Computed values

NiGaF<sub>6</sub> in P-1, No. 2, element: Li
functional: r2SCAN+U
mean voltage of filling it with Li: 6.08 V
capacity on filling it with Li: 107 mAh/g